Crystal	Symmetry	System	experiment	Method	Remark	Result
Ge0.5Se0.39Si0.11 glass	-	-	-	r2SCAN+rVV10	a learned potential made the glass	harmonic lattice specific heat CV at 100 K 0.224 J g⁻¹ K⁻¹; harmonic lattice specific heat CV at 150 K 0.277 J g⁻¹ K⁻¹; harmonic lattice specific heat CV at 200 K 0.304 J g⁻¹ K⁻¹; harmonic lattice specific heat CV at 250 K 0.320 J g⁻¹ K⁻¹; harmonic lattice specific heat CV at 300 K 0.330 J g⁻¹ K⁻¹; harmonic lattice specific heat CV at 400 K 0.340 J g⁻¹ K⁻¹
CoIr2Zr4	R-3m	-	-	DFT (r2SCAN)	-	total magnetic moment per atom 0.18 μB per atom
Mg2SrP2	P-3m1	-	-	TASK	-	calculated offset of the lowest direct gap above the band gap from the TASK meta-GGA 0.81 eV
PrAlO3(11-20) on top of cubic CdS(110)	-	-	-	r2SCAN+rVV10	-	W_sep 0.827 J/m2; minimum atom–atom distance between film and substrate 2.21 Å; interface dipole barrier -0.191 eV
MnCrTaTi	F-43m	-	-	DFT (r2SCAN)	-	elastic tensor component C11 309 GPa; elastic tensor component C12 109 GPa; elastic tensor component C44 68.5 GPa
TiSc3Li3S8	R-3m	-	-	DFT (r2SCAN)	-	CBM effective mass 1.30 m_0
Ga4Ru5Sc	P4/mmm	-	-	DFT (r2SCAN)	-	average net Bader charge per Sc atom 1.49 e; average net Bader charge per Ru atom -0.71 e; average net Bader charge per Ga atom 0.51 e
VSnAgO5	C2/c	-	-	DFT (r2SCAN)	-	ΔE(VB1–VB2) 0.13 eV
breyite (monocalcium silicate)	P-1	self-trapped hole	-	DFT (r2SCAN)	-	stabilisation energy of the self-trapped state 0.97 eV; height of the level above the top of the valence band 2.35 eV; structural distortion energy ΔE_dist 1.38 eV
SnMgAsP	I2_12_12_1	(102) slab	-	DFT (r2SCAN)	-	specific surface energy 0.74 J/m2
defect chalcopyrite cadmium gallium sulfide	I-4	-	smallest direct gap = 3.44 eV (optical absorption)	HSE06+D3	-	calculated lowest direct bandgap 3.44 eV
YPd6Au5	Cmmm	-	-	DFT (r2SCAN)	-	orbital-resolved DOS at EF for Y 4d (eV⁻¹ per Y atom) 0.25; orbital-resolved DOS at EF for Pd 4d (eV⁻¹ per Pd atom) 0.18; orbital-resolved DOS at EF for Au 5d (eV⁻¹ per Au atom) 0.095
AgPd2Sc2	C2/c	-	-	DFT (r2SCAN)	-	450 nm reflectance 40 %; 550 nm reflectance 44 %; 633 nm reflectance 50 %; 650 nm reflectance 52 %
MoWC	P2_1/c	-	-	DFT (r2SCAN)	-	ΔEf -0.08 eV/atom
Zn4SnTe2Se3	Cm	-	-	hybrid DFT (HSE06)	-	calculated energy band gap 1.82 eV
Ga3Ni2Mg4	C2/m	-	-	DFT (r2SCAN)	-	ΔEf -0.26 eV/atom
Al4BaSe7	Pc	-	-	revPBE+D3	-	ΔEf -1.06 eV/atom
19H-carborundum	-	-	SiC (cubic, F-43m): smallest direct gap = 6.0 eV (300 K)	hybrid DFT (HSE06)	-	calculated lowest direct bandgap 4.11 eV
carbon diselenide	Cmce	(011) slab	-	r2SCAN+rVV10	-	specific surface energy 0.13 J/m2
Heusler Co2FeGe	Fm-3m	+2.4% [110] uniaxial strain	-	DFT (PBEsol)	-	mean atomic volume 11.4 Å^3/atom
CeO2(111) on a TeO2(110) substrate	-	-	-	r2SCAN+rVV10 with HSE06 band edges	-	valence-band edge of CeO2 above that of TeO2 -0.96 eV; conduction-band edge of CeO2 above that of TeO2 -1.61 eV
SnNbBa2O6	Fm-3m	-	-	DFT (r2SCAN)	-	ΔEf -2.71 eV/atom
SrLi2GeS4	I-42m	-	-	DFT (r2SCAN)	-	frequency of the lowest Γ-point optical mode (negative values denote imaginary frequencies) 107.3 cm⁻¹; κl,avg (300 K) 3.277 W m⁻¹ K⁻¹; κL perpendicular to c at 300 K 3.500 W m⁻¹ K⁻¹; lattice thermal conductivity parallel to c (300 K) 2.831 W m⁻¹ K⁻¹; κl,avg (300 K, no isotope scattering) 3.319 W m⁻¹ K⁻¹
TiN on top of CdSe(0001)	-	-	-	DFT (r2SCAN)	-	interface energy 1.26 J/m2
ZnRhMn2	F-43m	-	-	DFT (r2SCAN)	-	elastic tensor component C11 145 GPa; elastic tensor component C12 126 GPa; elastic tensor component C44 111 GPa
CrIr3	Pm-3m	+1% uniaxial strain along [111]	-	DFT (r2SCAN)	-	frequency of the lowest Γ-point optical mode (negative values denote imaginary frequencies) 124.7 cm⁻¹
AlZnIr2	P4/mmm	(102) slab	-	DFT (r2SCAN)	-	work function 4.99 eV
ordered Al0.25Ga0.75SeF	P3m1	at the lattice parameters of AlGa3S4F4	-	HSE06+D3(BJ)	-	frequency of the lowest Γ-point optical mode (negative values denote imaginary frequencies) 55.44 cm⁻¹
Sr6YRhB6O18	R-3	vacancy on the oxygen sublattice, 18f site at (0.01, 0.26, 0.19)	-	DD-RSH-CAM	further charges may be stable	charge-state transition level (2+/+) referenced to the VBM 3.60 eV; charge-state transition level (2+/+) under the CBM 3.35 eV; charge-state transition level (+/0) referenced to the VBM 6.30 eV; charge-state transition level (+/0) under the CBM 0.65 eV
SnAg2BaF8	P2/m	-	-	DFT (r2SCAN)	-	K0 42 GPa
V2Al4O9	P-3c1	-	-	DFT (r2SCAN)	-	volumetric mass density 4.32 g/cc; decomposition energy (negative if stable) 50 meV per atom; cohesive energy 6.33 eV/atom
hexagonal BN(0001) on top of YPtSb(110)	-	-	-	r2SCAN+rVV10	-	W_sep 0.40 J/m2; minimum atom–atom distance between film and substrate 3.19 Å; interface dipole barrier -0.77 eV